Calculated properties

Q: What does MACE-MPA-0 (machine-learned potential) give for GaAlTeSSe (space group P1)?
A: The volume of the unit cell (Z = 2) is 271.2 Å³.

Task: estimate the DFT-PBEsol result for V2CO (space group R3m).
Answer: volume of the unit cell (hexagonal axes) 106.5 Å³, number of formula units Z 3 and volume per atom 8.873 Å³

Q: What does DFT-r2SCAN give for ErNi4Au (space group F-43m)?
A: The volume of the unit cell (Z = 4) is 325.7 Å³.

Q: What does DFT-r2SCAN give for BeB2C2 (space group Cc)?
A: The volume of the unit cell is 157.4 Å³, the number of formula units Z is 4 and the volume per atom is 7.870 Å³.

Task: estimate the DFT-r2SCAN result for GaSbO4 (gallium antimonate) (space group P2/c).
Answer: volume of the unit cell 127.2 Å³ and number of formula units Z 2

Task: estimate the optPBE-vdW result for Ba2Ge3Si (space group P-6m2).
Answer: volume of the unit cell 170.8 Å³, number of formula units Z 1 and volume per atom 28.47 Å³

Task: estimate the r2SCAN+rVV10 result for Y4SnTe3 (space group Cmmm).
Answer: volume of the unit cell 471.0 Å³, number of atoms in the cell 16 and volume per atom 29.44 Å³

Q: What does SevenNet-0 (machine-learned potential) give for Rb2CdF2I2 (space group I4/mmm)?
A: The volume of the unit cell is 435.3 Å³ and the number of formula units Z is 2.